Computed values

crystal & symmetry & case & method & remark & result & lab value \\
\hline
ScMgZrZn & F-43m & - & r2SCAN & - & ω_p 2.47 eV; v_F,rms 2.89 ×10⁵ m/s; ρ_0λ product 25.1 ×10⁻¹⁶ Ω m² & - \\
barium sulfide & P63/mmc & - & DD-r²SCANH & - & computed direct band gap 3.756 eV & BaS (phase not stated): smallest direct gap 3.94 eV (2 K, at X) \\
ZrTi2Bi & P42/mmc & - & r2SCAN & - & maximum local magnetic moment 0.91 μB; net magnetization 0.00 T; magnitude of the spin polarisation P at the Fermi energy 0.00 %; energy gain of the FM state over the most stable alternative spin configuration -10 meV per magnetic atom & - \\
molybdenum sesquisulfide & P21/m & - & r2SCAN & - & net magnetization 0.03 μB/atom & - \\
Pm-3m TbHg(110) on Fm-3m MgO(100), fit 2 & - & - & r²SCAN+rVV10 & - & smallest cross-interface atomic separation 2.35 Å; interface dipole potential 2.18 eV & - \\
TmAgSn & P63mc & conduction electrons & r²SCAN + spin-orbit coupling & The undoped crystal's own electrons and holes change the coefficient by 10 μV/K or more up to 10²¹ per cm³ at 300 K, up to 10²¹ at 600 K and up to 10²¹ at 900 K, and the second set's often at heavier doping and lower temperature too. Those values hang on the overlap, and on giving electrons and holes the same relaxation time. r2SCAN can close a real gap. In the DFT code and without spin-orbit coupling, HSE06 gives these bands no gap & Seebeck coefficient α for a doping density of 1e+18/cm³ at 600 K -25 μV K⁻¹; Seebeck coefficient α for a doping density of 1e+19/cm³ at 600 K -25 μV K⁻¹; Seebeck coefficient α for a doping density of 1e+20/cm³ at 600 K -25 μV K⁻¹; Seebeck coefficient α for a doping density of 1e+21/cm³ at 600 K -25 μV K⁻¹ & - \\
Mg4Sc4ZnCu & Cmmm & - & PET-MAD-S 1.6 (machine-learned potential) & - & volume per atom 21.0 Å³ per atom & - \\
CsLiTeBr6 & P312 & - & r²SCAN+rVV10 shifted to the HSE06 gap & - & direct absorption edge (α = 1 μm⁻¹) 3.38 eV; computed absorption edge offset above E_g 0.06 eV; direct absorption edge (α = 10 μm⁻¹) 3.38 eV; linear absorption coefficient (direct transitions, 589 nm) 0.00 per μm; ideal PCE at 0.5 μm absorber thickness (direct transitions only) 1.8 % & - \\
MgSc2Te4 & Fd-3m & at 300 K & r²SCAN+rVV10 & - & median phonon mean free path for heat conduction 83 nm; median group velocity v_g of the heat carriers 1.7 km s⁻¹; median relaxation time of heat-carrying phonons 38 ps & - \\
MgZnSe2 & Pmc21 & - & PET-OMAD-S (machine-learned potential) & - & ΔH_f -0.93 eV/atom & - \\
ScAl3N4 & Cm & - & r2SCAN & - & frequency of the strongest IR mode 574 cm⁻¹; intensity of the strongest IR band 2390 km/mol; summed IR intensity ΣI_IR 9229 km/mol; frequency of the highest polar LO mode 869 cm⁻¹ & - \\
ScSiSe3 & R-3 & +4.5% biaxial strain in the (0001) plane & PET-MAD-S 1.6+D3(BJ) (machine-learned potential) & - & volume per atom 25.7 Å³ per atom & - \\
Y5Si3C & P63/mcm & - & r2SCAN & - & ω_p 1.95 eV; v_F,rms 2.13 ×10⁵ m/s; ρ_0λ product 30.4 ×10⁻¹⁶ Ω m²; min. plasma freq. 1.16 eV; max. plasma freq. 2.94 eV; resistivity scaling figure of merit ρλ for the best axis 14.7 ×10⁻¹⁶ Ω m² & - \\
NiPdSe & Pnma & - & r2SCAN & - & D(E_F) 0.56 per eV per atom & - \\
BaCaBiBr & R-3m & - & HSE06 & - & computed lowest direct bandgap 2.54 eV; computed band gap including spin-orbit coupling 1.98 eV; computed minimum direct band gap with spin-orbit coupling 2.07 eV & - \\
Ta3MoC4 & Pm-3m & - & r2SCAN & - & rigidity modulus 218 GPa; Young's modulus 538 GPa & - \\
Y3Au2Si & P4/mmm & - & PET-MAD-S 1.6 (machine-learned potential) & - & minimum optical phonon frequency ω_min at the Γ point (imaginary modes negative) 43.63 cm⁻¹ & - \\
KCu2(SO4)2(OH)2 & C2/m & - & r2SCAN & - & rigidity modulus 22.3 GPa; Young's modulus 56.1 GPa; Poisson's ratio (μ) 0.26; ρ_calc 3.36 g cm⁻³; bulk modulus of elasticity 36.4 GPa; universal elastic anisotropy (A_U) 0.72 & - \\
Pnma SrCaSn(100)/I-42m Zr3GeO8(001) interface & - & - & r²SCAN+rVV10 with HSE06 band edges & - & band offset VBM(SrCaSn) − VBM(Zr3GeO8) 3.90 eV; band offset CBM(SrCaSn) − CBM(Zr3GeO8) -1.19 eV & - \\
γ-NH4Br & P4/nmm & - & r²SCAN + spin-orbit coupling & - & r2SCAN E_g w/ SOC 4.85 eV & - \\
silver sulfate & Fd-3m & - & r2SCAN & - & energy separation between the two highest valence bands 0.00 eV & - \\
ordered SnS0.25Se0.5Te0.25 & P4/mmm & - & LDA & - & ΔH_f -0.39 eV/atom & - \\
Ba2Ga6O11 & Pnnm & - & HSE06 & - & computed band gap 4.54 eV & - \\
NiTi2(PO4)3 & R-3c & - & r²SCAN+U & - & band gap pressure coefficient 0.6 meV/GPa; computed V(dE_g/dV) -0.09 eV; computed direct band gap deformation potential ∂E_g,dir/∂ln V -0.11 eV; volume dependence of the magnetic moment, ∂ln m/∂ln V 0.14; bulk modulus of elasticity 145 GPa & - \\
GaRhS3 & Pnma & - & r2SCAN & - & phonon free energy at 50 K 46 meV atom⁻¹; phonon free energy at 100 K 44 meV atom⁻¹; phonon free energy at 200 K 31 meV atom⁻¹; phonon free energy at 298 K 10 meV atom⁻¹; phonon free energy at 600 K -97 meV atom⁻¹; phonon free energy at 1000 K -296 meV atom⁻¹ & - \\
P42/nmc Zn3P2(100)/P42/mnm SnO2(100) interface & - & - & r²SCAN+rVV10 with HSE06 band edges & - & band offset VBM(Zn3P2) − VBM(SnO2) 3.04 eV; band offset CBM(Zn3P2) − CBM(SnO2) 1.36 eV & - \\
Pd2PTe2 & P63/mmc & - & r²SCAN+rVV10 & - & vertical distance between the top and bottom atoms of a layer 5.92 Å; strain ε of the layer when freed from the bulk -4.7 %; layer-to-layer distance in the crystal 7.98 Å; shortest interlayer contact distance d_min 3.33 Å & - \\
RbAgO2 & Cmcm & - & r2SCAN & - & m_e* along c 0.66 m_e; electron effective mass along [010] 3.6 m_e; electron effective mass along a 5.5 m_e & - \\
Cs2RbBi2NbV2O12 & C2/c & temperature: 300 & r2SCAN & - & lattice thermal conductivity along the most conductive direction at room temperature (BTE, r2SCAN) 1.12 W m⁻¹ K⁻¹; average LTC at room temperature excluding isotope scattering, from r2SCAN Boltzmann transport calculations 0.88 W m⁻¹ K⁻¹; four-phonon scattering fraction for heat-carrying modes at room temperature from the Boltzmann transport equation with r2SCAN 17.4 %; MFP below which phonons contribute 50% of κ_lat at room temperature (r²SCAN, BTE) 7.0 nm; κ_lat along the a axis at room temperature from the phonon Boltzmann equation in r2SCAN 0.81 W m⁻¹ K⁻¹; κ_ph(300 K) parallel to b from the Peierls–Boltzmann equation at the r²SCAN level 0.75 W m⁻¹ K⁻¹ & - \\
CsAgPbF6 & P312 & - & PBEsol & - & minimum optical phonon frequency ω_min at the Γ point (imaginary modes negative) 35.28 cm⁻¹ & - \\
AuSn & Pnma & - & r2SCAN & - & phonon cutoff frequency 142 cm⁻¹; average phonon frequency ⟨ω⟩ 81 cm⁻¹; first-moment Debye temperature 155 K; maximum phonon gap 0 cm⁻¹; E_ZPE 15.0 meV atom⁻¹; specific isochoric heat capacity c_v at T = 298 K 0.156 J/g·K & - \\
SbSe2 & C2/m & - & r²SCAN+rVV10 & - & volume per atom 29.4 Å³ per atom & - \\